Crystal & Space group & Theory & Volume [Å³ per atom] \\
\hline
La$_{2}$CuAg & R3m & r2SCAN & 29.5 \\